Simulation summary

When Nb8Mn (space group I4/mmm, #139) is calculated with MACE-MPA-0 (machine-learned potential), the unit cell volume is 313.5 Å³, the number of atoms in the cell is 18 and the volume per atom is 17.41 Å³.
When LuPt2Si2 (space group I4/mmm) is calculated with r2SCAN, the volume of the conventional unit cell is 167.2 Å³, the number of atoms in the cell is 10 and the volume per atom is 16.72 Å³.
We ran r²SCAN+rVV10 on NaSc28As24Te8 (space group P-3m1, #164) and found that its cell volume V (Z = 1) is 1382 Å³ and its volume per atom is 22.65 Å³.
When ScCrF6 (space group R-3, #148) is calculated with r²SCAN+U, the unit cell volume (hexagonal axes) is 322.3 Å³ and the number of formula units Z is 3.
We ran vdW-DF3-opt2 on δ-molybdenum mononitride (space group P63mc, #186) and found that its volume of the unit cell (16 atoms) is 159.8 Å³.
We ran r2SCAN on KZr2NiIr3PdAl2SbAs (space group P3m1, #156) and found that its conventional cell volume is 226.0 Å³ and its number of atoms in the cell is 12.
We ran r²SCAN-L on Hf3Cu4Ge2 (space group P-62m, #189) and found that its unit cell volume is 139.5 Å³ and its number of atoms in the cell is 9.
We ran HSE06 on Ba2Ir2Al7Cd (space group P2/m, #10) and found that its cell volume (12 atoms) is 265.2 Å³.
When CdGa2Se2Te2 (space group C2, #5) is calculated with LDA, the volume of the conventional unit cell (Z = 2) is 382.7 Å³.
When FeMn3Al2 (space group P4/mmm, #123) is calculated with PBEsol, the volume of the unit cell (6 atoms) is 70.30 Å³ and the volume per atom is 11.72 Å³.
We ran r²SCAN+U on Mn2FeO3 (space group Immm) and found that its cell volume V (Z = 2) is 128.4 Å³.
When TiZr3SSe7 (space group P3m1, #156) is calculated with r²SCAN+D3(BJ), the volume of the unit cell is 291.4 Å³ and the number of formula units Z is 1.